tetragonal Hf4NiSi (P4/mcc, #124), neutral hafnium antisite on the nickel site, simulation box of 24 atoms by r2SCAN meta-GGA → mean outward shift of the defect site's first shell of neighbours 0.100 Å, largest shift of a host atom 0.110 Å
ScVF6 (Fm-3m), neutral F vacancy, 32-atom cell by r2SCAN meta-GGA → mean outward shift of the defect site's first shell of neighbours 0.062 Å, largest shift of a host atom 0.232 Å
La3CdAlS7 (P63), neutral Cd-on-La antisite, 24-atom cell by r2SCAN meta-GGA → mean outward shift of the defect site's first shell of neighbours 0.023 Å, largest shift of a host atom 0.314 Å
orthorhombic Sr2Au3Bi (Fmmm, #69), neutral strontium monovacancy (13-fold site), simulation box of 36 atoms by r2SCAN meta-GGA → mean outward shift of the defect site's first shell of neighbours -0.018 Å, largest shift of a host atom 0.234 Å
tetragonal Zr3MoRh2 (P4/mmm, #123), neutral molybdenum monovacancy, simulation box of 24 atoms by r2SCAN meta-GGA → mean outward shift of the defect site's first shell of neighbours -0.013 Å, largest shift of a host atom 0.079 Å
hexagonal MgLaSn (P6_3/mmc, #194), neutral magnesium monovacancy, simulation box of 36 atoms by DFT (PBEsol) → mean outward shift of the defect site's first shell of neighbours -0.035 Å, largest shift of a host atom 0.604 Å
orthorhombic MgPd6Zn5 (Cmmm, #65), neutral magnesium antisite on the zinc site (site 3 of 3), simulation box of 36 atoms by r2SCAN meta-GGA → mean outward shift of the defect site's first shell of neighbours 0.024 Å, largest shift of a host atom 0.043 Å
tetragonal FeRh2Pt (P4/mmm, #123), neutral iron antisite on the platinum site, simulation box of 32 atoms by r2SCAN meta-GGA → mean outward shift of the defect site's first shell of neighbours -0.020 Å, largest shift of a host atom 0.052 Å
rhombohedral Mg2Ta2Ir3 (R-3m, #166), neutral iridium monovacancy (11-fold site), simulation box of 28 atoms by r2SCAN meta-GGA → mean outward shift of the defect site's first shell of neighbours -0.009 Å, largest shift of a host atom 0.132 Å
tetragonal SrMgPt2Sn (I-4m2, #119), neutral platinum monovacancy, simulation box of 25 atoms by r2SCAN meta-GGA → mean outward shift of the defect site's first shell of neighbours 0.024 Å, largest shift of a host atom 0.158 Å
BiN9 (P-1), neutral N vacancy (site 9 of 9), 40-atom cell by r2SCAN+D3(BJ) → mean outward shift of the defect site's first shell of neighbours -0.724 Å, largest shift of a host atom 0.876 Å
Hg2Zn3S4Se (I-4m2), neutral Zn-on-Hg antisite, 30-atom cell by HSE06 hybrid DFT → mean outward shift of the defect site's first shell of neighbours -0.170 Å, largest shift of a host atom 0.171 Å
triclinic HMnCl3 (P-1, #2), neutral chlorine monovacancy (site 1 of 3), simulation box of 30 atoms by r2SCAN+rVV10 (remark: not the ground state) → mean outward shift of the defect site's first shell of neighbours -1.582 Å, largest shift of a host atom 1.905 Å
LaPdAgSn2 (P4/nmm), neutral Sn vacancy (4-fold site), 30-atom cell by r2SCAN meta-GGA → mean outward shift of the defect site's first shell of neighbours -0.043 Å, largest shift of a host atom 0.081 Å
CaSb2S4 (P1), neutral Ca-on-Sb antisite (site 2 of 4), 28-atom cell by DFT (PBEsol) → mean outward shift of the defect site's first shell of neighbours 0.103 Å, largest shift of a host atom 0.289 Å
trigonal ZrPt3Se5Te3 (P3m1, #156), neutral selenium monovacancy (site 1 of 5), simulation box of 36 atoms by r2SCAN+rVV10 (remark: doubtful: the result may have an error that comes from the set-up or the analysis) → mean outward shift of the defect site's first shell of neighbours 0.067 Å
Pb8S4Se3Te (P-1), neutral Se vacancy (site 2 of 2), 32-atom cell by r2SCAN meta-GGA → mean outward shift of the defect site's first shell of neighbours -0.092 Å, largest shift of a host atom 0.106 Å
H2InPO5 (P-1), neutral O vacancy (site 5 of 5), 36-atom cell by HSE06 hybrid DFT → mean outward shift of the defect site's first shell of neighbours 0.075 Å, largest shift of a host atom 0.974 Å
hexagonal TaRu3 (P6_3/mmc, #194), neutral tantalum monovacancy, simulation box of 24 atoms by r2SCAN meta-GGA → mean outward shift of the defect site's first shell of neighbours -0.070 Å, largest shift of a host atom 0.129 Å
orthorhombic ordered InP0.125As0.75Sb0.125 (Fmm2, #42), neutral indium monovacancy (next to 4 As), simulation box of 32 atoms by r2SCAN meta-GGA → mean outward shift of the defect site's first shell of neighbours -0.283 Å, largest shift of a host atom 0.287 Å
La2YPt2 (P4/mbm), neutral Y vacancy, 30-atom cell by r2SCAN meta-GGA → mean outward shift of the defect site's first shell of neighbours 0.237 Å, largest shift of a host atom 0.238 Å
MoSi2C3 (P63mc), neutral C vacancy (next to 3 Mo and 1 Si), 48-atom cell by r2SCAN meta-GGA → mean outward shift of the defect site's first shell of neighbours -0.153 Å, largest shift of a host atom 0.203 Å
tetragonal CaLa2In9 (P4/mmm, #123), neutral indium monovacancy (site 1 of 4), simulation box of 24 atoms by r2SCAN meta-GGA → mean outward shift of the defect site's first shell of neighbours -0.029 Å, largest shift of a host atom 0.251 Å
perovskite strontium ferrate(IV), neutral strontium monovacancy, simulation box of 35 atoms by r2SCAN meta-GGA → mean outward shift of the defect site's first shell of neighbours 0.065 Å, largest shift of a host atom 0.069 Å
triclinic CuGeF6 (P-1, #2), neutral copper antisite on the germanium site, simulation box of 32 atoms by r2SCAN meta-GGA → mean outward shift of the defect site's first shell of neighbours 0.113 Å, largest shift of a host atom 0.288 Å